First-principles data

InLi₂IO₆ [No. 146] was studied in HSE06, where its computed Eg equals 3.46 eV.
Within r2SCAN + SOC, negative charge carriers (e⁻) in TiCaTeO₆ [No. 163] is found to have a (S²σ/τ)_max at room temperature of 8.5 ×10¹⁰ W/(m K² s), a (S²σ/τ)_max at T = 600 K of 17 ×10¹⁰ W/(m K² s) and a (S²σ/τ)_max at T = 900 K of 21 ×10¹⁰ W/(m K² s).
intermetallic Cr₃Fe [No. 223] was studied in r²SCAN (remark: metallic, and in good metals electrons carry most of the heat), where its K/μ equals 0.94, its longitudinal speed of sound equals 5.80 km/s, its transverse sound velocity equals 3.84 km/s, its vm equals 4.21 km/s, its θD equals 546 K and its theoretical minimum κL equals 1.4 W/(m K).
Within r²SCAN, CaZrO3 [Pbam] is found to have a minimum Zr–O interatomic distance of 2.07 angstrom and a minimum Ca–O interatomic distance of 2.32 angstrom.